Fr2Sb3 in #69 | DFT-r2SCAN | volume of the unit cell (40 atoms) 2088 Å³
Sr4Sb6O19 in I23 | DFT-r2SCAN | volume of the unit cell (58 atoms) 825.9 Å³
WCr5 in C2/m | r²SCAN+rVV10 | volume of the conventional unit cell (Z = 2) 145.2 Å³
Fr2RbLuF6 in Fm-3m | DFT-PBEsol | unit-cell volume (40 atoms) 880.7 Å³
Li3AlAs2Mo2O14 in #2 | DFT-PBE | cell volume V 255.2 Å³ | number of atoms in the cell 22
PtRhNiAl3 in I4/mmm | PET-OMAD-S (machine-learned potential) | unit-cell volume (24 atoms) 313.0 Å³ | volume per atom 13.04 Å³
WMo3Te6Se2 in P3m1 | r²SCAN+rVV10 | cell volume (12 atoms) 291.8 Å³
Bi4Se4IBr3 in #6 | PET-OMAD-S (machine-learned potential) | cell volume V 368.3 Å³ | number of atoms in the cell 12 | volume per atom 30.70 Å³
Cs4HgAs2 in R-3m | DFT-PBE | cell volume V (hexagonal axes, 21 atoms) 1040 Å³
At in Cmce | HSE06+D3 | volume of the unit cell 382.9 Å³ | number of atoms in the cell 8
trititanium tetranitride in #62 | r²SCAN+SOC | volume of the unit cell (28 atoms) 279.1 Å³
RuAl5 in #164 | DFT (LDA) | cell volume V 90.66 Å³ | number of formula units Z 1 | volume per atom 15.11 Å³
Tl6SI4 in #128 | r²SCAN+rVV10 | conventional cell volume 801.9 Å³ | number of formula units Z 2
Sb4Bi3Br3 in #12 | DFT-PBE | unit cell volume 701.1 Å³ | number of formula units Z 2
SeBr2Cl2 in #121 | r²SCAN+rVV10 | cell volume V 1184 Å³ | number of atoms in the cell 40 | volume per atom 29.59 Å³
W3MoS3Se5 in #156 | r²SCAN+D3(BJ) | cell volume 234.1 Å³ | number of formula units Z 1 | volume per atom 19.51 Å³